First-principles data

ZrSi2N4 [R3m, No. 160] | HSEsol | calculated energy band gap: 3.13 eV
MnZnGa2 [P4/mmm, No. 123] | r2SCAN with spin–orbit coupling | magneto-crystalline anisotropy energy density K_MCA: -0.090 MJ/m³ | magnetic anisotropy energy (MAE): -0.033 meV per magnetic atom